With r²SCAN with HSE06 band edges, we obtain for largely disordered Zr<sub>3</sub>Ru on HfO<sub>2</sub>, interfacial oxygen 2 nm⁻² (remark: a learned potential made the glass; doubtful) a Schottky barrier to the valence band of 4.305 eV.

Calculations on trigonal Cu<sub>2</sub>Mn<sub>2</sub>Ca<sub>3</sub>Sb<sub>4</sub> (P-3m1, No. 164) with r2SCAN meta-GGA yield an average atomic basin volume of calcium from Bader analysis of 14.7 Å^3, an average atomic basin volume of manganese from Bader analysis of 16.6 Å^3, an average atomic basin volume of copper from Bader analysis of 19.3 Å^3 and an average atomic basin volume of antimony from Bader analysis of 38.8 Å^3.

Calculations on C18H10F2N2O4 (P-1) with r²SCAN+rVV10 yield a 44 component of the elastic stiffness tensor in Voigt notation of 16.1 GPa, a 55 component of the elastic stiffness tensor in Voigt notation of 6.4 GPa, a 66 component of the elastic stiffness tensor in Voigt notation of 4.7 GPa, a 14 component of the elastic stiffness tensor in Voigt notation of -0.3 GPa, a 15 component of the elastic stiffness tensor in Voigt notation of 1.6 GPa and a 16 component of the elastic stiffness tensor in Voigt notation of 1.8 GPa.

With r2SCAN meta-GGA, we obtain for trigonal Al<sub>8</sub>ScLa<sub>3</sub> (P3m1, No. 156) a G of 47.8 GPa, an E-modulus of 118 GPa, a lateral contraction ratio ν of 0.23, a mass per unit volume of 4.37 g cm⁻³, a bulk modulus of 72.7 GPa and a universal anisotropy of 0.08.

With r²SCAN+SOC, we obtain for valence-band holes in orthorhombic ordered Sr<sub>0.5</sub>Ca<sub>0.5</sub>ZrO<sub>3</sub> (Cmmm, No. 65) a thermopower S with 1e+18 carriers/cm³ at 600 K of 785 μV/K, a thermopower S with 1e+19 carriers/cm³ at 600 K of 587 μV/K, a thermopower S with 1e+20 carriers/cm³ at 600 K of 391 μV/K and a thermopower S with 1e+21 carriers/cm³ at 600 K of 214 μV/K.

Calculations on rhombohedral AlZn<sub>2</sub>Ag (R3m, No. 160) with r2SCAN meta-GGA yield a bulk elastic modulus of 95 GPa.

Calculations on tetragonal RuVMo<sub>4</sub> (P4/mmm, No. 123) with DFT (PBEsol) yield a product of resistivity and electron mean free path in the ab plane of 8.241 10⁻¹⁶ Ω m², a c-axis resistivity–mean free path product of 16.30 10⁻¹⁶ Ω m², a Hill-averaged Poisson ratio of 0.327, a polycrystalline longitudinal sound velocity of 6.372 km/s, a transverse wave speed c<sub>T</sub> in a polycrystalline solid of 3.230 km/s and a Debye temperature Θ<sub>D</sub> from the average sound velocity of 440.4 K.

With DFT (PBEsol), we obtain for rhombohedral ordered PbS<sub>0.25</sub>Se<sub>0.25</sub>Te<sub>0.5</sub> (R-3m, No. 166) (remark: without LO-TO splitting) a top zone-centre optical mode of 187 cm⁻¹.

With MEAM (force field), we obtain for orthorhombic Pt<sub>3</sub>V (Pmmn, No. 59) a Debye temperature Θ<sub>D</sub> from the average sound velocity of 322.9 K.

With r²SCAN+rVV10, we obtain for tetragonal CdAs<sub>2</sub> (I4<sub>1</sub>22, No. 98) a mean atomic volume of 25 Å³/atom.

Calculations on SrCa2Zn4 (Immm) with r2SCAN meta-GGA yield a heat of formation of -0.2 eV atom⁻¹.

Calculations on cubic GaNiTa (F-43m, No. 216) (at 300 K) with r2SCAN meta-GGA yield a median free path ℓ of the phonons that carry heat of 160 nm, a median phonon group velocity (heat-carrying modes) of 2.9 km/s and a median lifetime of the phonons responsible for heat conduction of 51 ps.

Calculations on SrMnB2O5 (Pbca) with HSE06 hybrid DFT yield a largest absolute integrated magnetization in any Mn atomic sphere of 4.27 Bohr magnetons.

Calculations on orthorhombic Pb<sub>2</sub>Cu<sub>3</sub>O<sub>14</sub>N<sub>2</sub>Se<sub>2</sub> (Cmc2<sub>1</sub>, No. 36) with r²SCAN+rVV10 yield an RMS atomic displacement (Pb, a axis, 298 K) of 0.119 angstrom, a root-mean-square displacement of lead atoms along b at 298 K of 0.107 angstrom, an rms thermal displacement of Pb atoms parallel to c at 298 K of 0.099 angstrom, an RMS atomic displacement (Cu, a axis, 298 K) of 0.106 angstrom, a root-mean-square displacement of copper atoms along b at 298 K of 0.100 angstrom and an rms thermal displacement of Cu atoms parallel to c at 298 K of 0.099 angstrom.

Calculations on tetragonal MnVYSi<sub>2</sub> (I-4m2, No. 119) with r2SCAN meta-GGA yield a net magnetization of 0.11 T and a spin polarisation P(E<sub>F</sub>) of -38 %.

Calculations on galena (PbS) with AM05 yield a longitudinal sound speed c<sub>l</sub> of 3.64 km/s, a transverse sound velocity of 2.06 km/s and a θ<sub>D</sub> of 223 K. Experiment gives PbS (Fm-3m) a longitudinal speed of sound of 3460 m/s (NaCl type), a transverse speed of sound of 1900 m/s, or 1.9 km/s (300 K, ultrasonic pulse-echo) and a Debye temperature of 229 K (from elastic constants).

With r²SCAN+rVV10, we obtain for Li2Ca2Sn2Te5 (P-3m1) a heat of formation of -1.1 eV atom⁻¹.

With HSE06 hybrid DFT, we obtain for Sn at the Ga position in half-Heusler GaPtTa (remark: further charges may be stable) a transition level ε(1+/0) measured from the VBM of 1.63 eV and a transition level ε(1+/0) measured down from the CBM of 0.00 eV.

Calculations on Cs3HSe2O8 (C2/c) with r2SCAN meta-GGA yield a mean atoms-in-molecules (AIM) charge on Cs of 0.91 e, a mean atoms-in-molecules (AIM) charge on H of 0.64 e, a mean atoms-in-molecules (AIM) charge on Se of 2.93 e and a mean atoms-in-molecules (AIM) charge on O of -1.15 e.

Calculations on tetragonal IrAcAsO (P4/nmm, No. 129) with r2SCAN meta-GGA yield a density of states at the Fermi energy including spin-orbit interaction of 0.34 per eV per atom.

Calculations on Li2MnSbSe4 (P2/m) with r2SCAN meta-GGA yield a magnitude of C<sub>Q</sub>(Sb) of 29.1 MHz and a maximum antimony nuclear quadrupole resonance (NQR) frequency of 8.60 MHz.

Calculations on orthorhombic PbTlAs<sub>3</sub>S<sub>6</sub> (Fdd2, No. 43) with r2SCAN meta-GGA yield a closest As–S contact distance of 2.23 angstrom, a closest Pb–S contact distance of 2.80 angstrom and a closest Tl–S contact distance of 3.17 angstrom.

Calculations on tetragonal Ru<sub>3</sub>Ti<sub>2</sub>Sc (P4/mmm, No. 123) with r2SCAN meta-GGA yield a mass per unit volume of 8.18 g cm⁻³, a signed distance to the hull of all other phases (positive above) of -4 meV per atom, a cohesive energy of 6.15 eV atom⁻¹ and an electronic density of states at the Fermi level N(E<sub>F</sub>) of 0.31 per eV per atom.

With r²SCAN+SOC, we obtain for valence-band holes in trigonal ScAgSe<sub>2</sub> (P-3m1, No. 164) (remark: The undoped crystal's own electrons and holes change the coefficient by 10 μV/K or more up to 10¹⁸ per cm³ at 900 K, and the second set's often at heavier doping and lower temperature too. Those values hang on the gap, and on giving electrons and holes the same relaxation time. r2SCAN usually makes a gap too narrow. HSE06 gives these bands a gap of 1.38 eV) a max. power factor/τ (Seebeck magnitude ≥ 100 μV/K, T = 300 K) of 2.3 ×10¹⁰ W/(m K² s).

Calculations on cubic K<sub>3</sub>HTe (Pm-3m, No. 221) with r2SCAN meta-GGA yield a heat of formation of -0.9 eV atom⁻¹.

Calculations on orthorhombic WUB<sub>4</sub> (Pbam, No. 55) with r2SCAN meta-GGA yield an electronic DOS at the Fermi energy of 0.38 per eV per atom.

Calculations on Fr2NaAcBr6 (Fm-3m) with r²SCAN+rVV10 yield a heat of formation of -2.1 eV atom⁻¹.

With MEAM (force field), we obtain for Fe2Mn (P-3m1) a VRH shear modulus G of 77.22 GPa, a VRH Young's modulus of 197.2 GPa, a stiffness matrix element C11 of 259.5 GPa, a stiffness matrix element C12 of 79.35 GPa, a stiffness matrix element C13 of 83.78 GPa and a stiffness matrix element C33 of 318.7 GPa.

Calculations on orthorhombic Cr<sub>3</sub>V<sub>3</sub>B<sub>4</sub> (Amm2, No. 38) with r2SCAN meta-GGA yield a reflectivity at 450 nm of 53 %, a reflectivity at 550 nm of 54 %, a reflectivity at 633 nm of 56 % and a reflectivity at 650 nm of 56 %.

Calculations on tetragonal Ga<sub>5</sub>CuRu<sub>4</sub> (P4/mmm, No. 123) with r2SCAN meta-GGA yield an absorption cross section per unit volume of a small sphere in water from 400 to 700 nm of 16 μm²/μm³ and an absorption cross section per unit volume of a small sphere in water from 700 to 1350 nm of 9.1 μm²/μm³.

With r2SCAN meta-GGA, we obtain for tetragonal BeRh<sub>4</sub>Si<sub>2</sub> (P4/mmm, No. 123) an electronic DOS at the Fermi energy of 0.28 per eV per atom.

Calculations on tetragonal FeHfGe (I4/mmm, No. 139) with r2SCAN meta-GGA yield a principal EFG component V<sub>zz</sub> at the Hf site of -6.28 ×10²¹ V/m², a quadrupole asymmetry parameter for hafnium of 0.00, a magnitude of C<sub>Q</sub>(Hf) of 512 MHz, a maximum hafnium nuclear quadrupole resonance (NQR) frequency of 110 MHz, a principal EFG component V<sub>zz</sub> at the Fe site of -1.86 ×10²¹ V/m² and a quadrupole asymmetry parameter for iron of 0.26.